DFT results

PET-MAD-S 1.6 (machine-learned potential) predicts that C3N2NbZr4 (Imm2) has a volume of the unit cell of 247.2 Å³, a number of atoms in the cell of 20 and a volume per atom of 12.36 Å³.
DFT-PBEsol gives NbO6Pb2Zr (P4/mmm) a volume of the unit cell (Z = 1) of 137.0 Å³.